Computed values

Crystal, Space group, Theory, Mean Bader basin volume (Mg) [Å³], Mean Bader basin volume (Cu) [Å³], Mean Bader basin volume (Ga) [Å³]
monoclinic Mg2Cu3Ga2, C2/m, DFT (r2SCAN), 6.3, 17.5, 21.2